Simulation summary

1. KAgCoCl6 (space group C2): HSE06 hybrid DFT max abs(m) in Co atomic spheres 2.69 μ_B, max abs(m) in Ag atomic spheres 0.63 μ_B, max abs(m) in Cl atomic spheres 0.23 μ_B
2. CeVF6 (space group C2/m): HSE06 hybrid DFT max abs(m) in V atomic spheres 1.55 μ_B, max abs(m) in Ce atomic spheres 0.94 μ_B
3. triclinic HO5PV (space group P-1, No. 2): HSE06 hybrid DFT max abs(m) in V atomic spheres 0.81 μ_B
4. monoclinic BaBiO6Sr2 (space group P21/c, No. 14): HSE06 hybrid DFT max abs(m) in O atomic spheres 0.30 μ_B
5. monoclinic AgCl8V2 (space group C2/m, No. 12): HSE06 hybrid DFT max abs(m) in V atomic spheres 1.36 μ_B
6. orthorhombic F6FrMnV (space group Imma, No. 74): HSE06 hybrid DFT max abs(m) in Mn atomic spheres 4.22 μ_B, max abs(m) in V atomic spheres 1.53 μ_B
7. rhombohedral BaCo2O8P2 (space group R-3, No. 148): HSE06 hybrid DFT max abs(m) in Co atomic spheres 2.64 μ_B
8. trigonal Ba6Mo3O14 (space group P3, No. 143): HSE06 hybrid DFT max abs(m) in Mo atomic spheres 1.06 μ_B
9. tetragonal FeOF (iron oxyfluoride) (space group P42/m, No. 84): HSE06 hybrid DFT max abs(m) in Fe atomic spheres 3.92 μ_B, max abs(m) in O atomic spheres 0.12 μ_B; vs lab value: FeOF (P42/mnm): ordered moment 4.8 μB (for Fe, 4.2 K)
10. tetragonal Fe2O8PaV (space group I-4m2, No. 119): HSE06 hybrid DFT max abs(m) in Fe atomic spheres 3.80 μ_B, max abs(m) in O atomic spheres 0.13 μ_B
11. KAgCo2Cl6 (space group C2/c): HSE06 hybrid DFT max abs(m) in Co atomic spheres 2.58 μ_B
12. monoclinic La6RuTe5 (space group C2/m, No. 12): HSE06 hybrid DFT max abs(m) in Ru atomic spheres 0.28 μ_B, max abs(m) in La atomic spheres 0.15 μ_B